First-principles data

| compound | space group | functional | result |
|---|---|---|---|
| Ir$_{5}$Ni | P4/mmm, no. 123 | PBEsol | cell volume (6 atoms) 80.96 Å³ |
| Hf$_{3}$ZrNi$_{6}$ | Cm, no. 8 | r²SCAN | cell volume (20 atoms) 298.2 Å³ |
| hcp palladium | - | rev-vdW-DF2 | cell volume 30.14 Å³; number of atoms in the cell 2 |
| WMo$_{5}$Pt$_{2}$ | P-4m2, no. 115 | PBEsol | cell volume 122.1 Å³; number of atoms in the cell 8 |
| In2S3 | R-3 | PET-OMAD-S+D3(BJ) (machine-learned potential) | cell volume (hexagonal axes) 660.3 Å³; number of atoms in the cell 30 |
| GeI$_{3}$ | R-3, no. 148 | optPBE-vdW | cell volume (hexagonal axes, Z = 6) 1081 Å³; volume per atom 45.06 Å³ |
| Nb (niobium) | Pm-3n, no. 223 | AM05 | cell volume (8 atoms) 145.0 Å³; volume per atom 18.12 Å³ |
| Ga$_{3}$Al$_{3}$P$_{5}$Sb | P3m1, no. 156 | PET-OMat-S (machine-learned potential) | cell volume 266.7 Å³; number of formula units Z 1 |
| Ca$_{2}$CuZn$_{6}$ | P-3m1, no. 164 | r²SCAN | cell volume (9 atoms) 160.7 Å³ |
| HfMoGe | Pnma, no. 62 | vdW-DF3-opt2 | cell volume 202.5 Å³; number of formula units Z 4 |
| Li$_{2}$HgGeS$_{2}$Se$_{2}$ | Fmm2, no. 42 | PBEsol | cell volume (32 atoms) 717.9 Å³ |
| MnCo$_{8}$ | I4/mmm, no. 139 | r2SCAN+rVV10 | cell volume 197.8 Å³; number of atoms in the cell 18 |
| Sc$_{2}$Ni$_{3}$ | Cmce, no. 64 | OFR2 | cell volume (20 atoms) 295.5 Å³ |
| V$_{5}$O$_{12}$ | Imm2, no. 44 | r²SCAN | cell volume (34 atoms) 393.4 Å³ |
| diopside (calcium magnesium metasilicate) | C2/c, no. 15 | HSE06 | cell volume 442.8 Å³; number of formula units Z 4; volume per atom 11.07 Å³ |
| C$_{18}$H$_{4}$I$_{4}$N$_{4}$S$_{4}$ | P-1, no. 2 | rVV10 | cell volume 534.9 Å³; number of formula units Z 1 |
| La$_{3}$Ag$_{2}$NiGa$_{2}$Sn | Amm2, no. 38 | BEEF-vdW | cell volume 433.1 Å³; number of atoms in the cell 18; volume per atom 24.06 Å³ |
| MgGa$_{2}$Cl$_{6}$ | C2/c, no. 15 | r2SCAN+rVV10 | cell volume (36 atoms) 908.6 Å³ |
| Fe$_{2}$Co$_{2}$Ni$_{3}$Au$_{5}$ | Cm, no. 8 | r²SCAN | cell volume (24 atoms) 336.1 Å³ |
| RuNi3Al4 | Im-3m | PET-OMat-S (machine-learned potential) | cell volume 199.1 Å³; number of atoms in the cell 16 |
| NbS2 | P42/mnm | HISS | cell volume (Z = 2) 119.9 Å³ |
| Fr3HF2 | P-3m1 | PET-MAD-S 1.6 (machine-learned potential) | cell volume (Z = 1) 183.1 Å³ |
| LaCu6Ti8O24 | Pmmm | r²SCAN | cell volume (39 atoms) 403.3 Å³ |
| half-Heusler ScAuSn | F-43m, no. 216 | PBEsol | cell volume 263.9 Å³; number of atoms in the cell 12 |
| TiNb$_{3}$O$_{6}$ | R-3, no. 148 | PBE | cell volume (hexagonal axes) 796.2 Å³; number of atoms in the cell 60 |
| ZrTi$_{2}$Nb | P6/mmm, no. 191 | r²SCAN | cell volume (Z = 3) 230.5 Å³ |
| Hf$_{24}$Os$_{30}$Ga$_{11}$ | I4/m, no. 87 | r²SCAN | cell volume 2119 Å³; number of atoms in the cell 130 |
| HfWO$_{4}$ | Pc, no. 7 | PET-OMat-S (machine-learned potential) | cell volume (Z = 2) 139.8 Å³ |
| Dy3NiGe2 | Pnma | PBE | cell volume 535.9 Å³; number of formula units Z 4 |
| Ag3CuIn4Te8 | P-4 | r2SCAN+rVV10 | cell volume 520.0 Å³; number of atoms in the cell 16 |
| ScTiSb | P4/nmm | r²SCAN | cell volume 125.9 Å³; number of formula units Z 2 |
| HfNb$_{7}$C$_{2}$N$_{6}$ | Pmm2, no. 25 | PET-MAD-S 1.6 (machine-learned potential) | cell volume 176.2 Å³; number of atoms in the cell 16 |